Computed values

NaIr3B2 in #191 by r2SCAN → convex hull distance ΔE_hull 14 meV per atom, cohesive energy 6.13 eV atom⁻¹, total DOS at the Fermi energy 0.36 per eV per atom, bare electronic specific heat coefficient γ 5.10 mJ/(mol K²), D_calc 13.22 g/cm³, E_form (SOC) -0.305 eV atom⁻¹
CaAg2Zn2 in #139 by r2SCAN → convex hull distance ΔE_hull 58 meV per atom, cohesive energy 2.34 eV atom⁻¹, total DOS at the Fermi energy 0.43 per eV per atom, bare electronic specific heat coefficient γ 5.10 mJ/(mol K²), D_calc 6.36 g/cm³
URuB4 in #65 by r2SCAN → convex hull distance ΔE_hull 0.0 meV per atom, cohesive energy 6.67 eV atom⁻¹, total DOS at the Fermi energy 0.51 per eV per atom, bare electronic specific heat coefficient γ 7.20 mJ/(mol K²), D_calc 10.37 g/cm³, E_form (SOC) -0.597 eV atom⁻¹
hollandite-type AgMn4O8 by r2SCAN+U → convex hull distance ΔE_hull 0.0 meV per atom, total DOS at the Fermi energy 0.34 per eV per atom, bare electronic specific heat coefficient γ 10.3 mJ/(mol K²), D_calc 5.47 g/cm³
TaPd8Zn2 in C2/m by r2SCAN → convex hull distance ΔE_hull 65 meV per atom, cohesive energy 4.39 eV atom⁻¹, total DOS at the Fermi energy 0.54 per eV per atom, bare electronic specific heat coefficient γ 14.0 mJ/(mol K²), D_calc 11.87 g/cm³, E_form (SOC) -0.416 eV atom⁻¹
CrFe2Rh3 in Cmmm by r2SCAN → convex hull distance ΔE_hull 45 meV per atom, cohesive energy 5.02 eV atom⁻¹, total DOS at the Fermi energy 0.74 per eV per atom, bare electronic specific heat coefficient γ 10.50 mJ/(mol K²), D_calc 9.61 g/cm³
Rb2TlCdF6 in #87 by r2SCAN → convex hull distance ΔE_hull 79 meV per atom, cohesive energy 3.49 eV atom⁻¹, total DOS at the Fermi energy 0.25 per eV per atom, bare electronic specific heat coefficient γ 5.8 mJ/(mol K²), D_calc 5.43 g/cm³, E_form (SOC) -2.476 eV atom⁻¹
Y2ScCu in Pnma by r2SCAN → convex hull distance ΔE_hull 45 meV per atom, cohesive energy 4.13 eV atom⁻¹, total DOS at the Fermi energy 0.44 per eV per atom, bare electronic specific heat coefficient γ 4.12 mJ/(mol K²), D_calc 4.73 g/cm³